r²SCAN predicts that trigonal ordered ZnSe<sub>0.75</sub>Te<sub>0.25</sub> (space group P3m1, trigonal) has a unit-cell volume (8 atoms) of 193.4 Å³. PBEsol+U predicts that rhombohedral SrTiO<sub>3</sub> (strontium titanate) (space group R3m, rhombohedral) (remark: doubtful) has a cell volume (hexagonal axes) of 178.2 Å³, a number of atoms in the cell of 15 and a volume per atom of 11.88 Å³. r²SCAN predicts that monoclinic Cu<sub>2</sub>HgSiTe<sub>3</sub>S (space group Cm, monoclinic) has a volume of the conventional unit cell of 411.1 Å³, a number of atoms in the cell of 16 and a volume per atom of 25.69 Å³. r2SCAN+rVV10 predicts that monoclinic C<sub>15</sub>H<sub>14</sub>N<sub>4</sub>O (space group P2<sub>1</sub>, monoclinic) has a volume of the conventional unit cell (68 atoms) of 654.8 Å³ and a volume per atom of 9.630 Å³. MS2 predicts that MgSn (space group P-6m2) has a unit cell volume (Z = 1) of 47.34 Å³. Stillinger-Weber (force field) gives Cd4SeS2Te (space group Pm) a volume of the conventional unit cell of 221.3 Å³ and a number of formula units Z of 1. GGA-PBEsol predicts that tetragonal sodium lithium sulfide (NaLiS) (space group P4<sub>2</sub>/mmc, tetragonal) has a volume of the conventional unit cell of 117.5 Å³ and a number of formula units Z of 2. PET-OMAD-S (machine-learned potential) predicts that orthorhombic cesium rubidium chloride (CsRb<sub>4</sub>Cl<sub>5</sub>) (space group Immm, orthorhombic) has a cell volume V of 724.8 Å³ and a number of formula units Z of 2. DFT-LDA gives tetragonal Al<sub>6</sub>As<sub>5</sub>Sb (space group P-4m2, tetragonal) a volume of the unit cell (Z = 1) of 281.8 Å³. r²SCAN gives thenardite-type cadmium orthosilicate a cell volume V (Z = 8) of 700.6 Å³ and a volume per atom of 12.51 Å³. r2SCAN+SOC predicts that tetragonal intermetallic AgZrZn<sub>2</sub> (space group P4/mmm, tetragonal) has a cell volume (Z = 1) of 67.54 Å³. r2SCAN+U gives monoclinic barium neptunium plutonium oxide (Ba<sub>2</sub>NpPuO<sub>6</sub>) (space group C2/m, monoclinic) a unit cell volume (Z = 2) of 340.2 Å³. r²SCAN predicts that trigonal palladium platinum bismuth iodide (PdPtBiI) (space group P3m1, trigonal) has a cell volume (4 atoms) of 94.32 Å³ and a volume per atom of 23.58 Å³. vdW-DF3-opt1 gives trigonal ordered Hf<sub>0.8</sub>Ti<sub>0.2</sub>S<sub>0.2</sub>Se<sub>1.8</sub> (space group P3m1, trigonal) a unit-cell volume of 355.0 Å³ and a number of atoms in the cell of 15. r²SCAN gives tetragonal intermetallic BaZn<sub>2</sub>Sn<sub>2</sub> (space group P4/nmm, tetragonal) a unit-cell volume of 255.9 Å³, a number of formula units Z of 2 and a volume per atom of 25.59 Å³. HSE gives tetragonal intermetallic BaLaMg<sub>2</sub> (space group P4/mmm, tetragonal) a unit cell volume of 144.4 Å³, a number of atoms in the cell of 4 and a volume per atom of 36.09 Å³.